Simulation summary

We ran r²SCAN on InRuSn4 (I4/mcm) and found that its unit cell volume is 557.6 Å³ and its number of formula units Z is 4.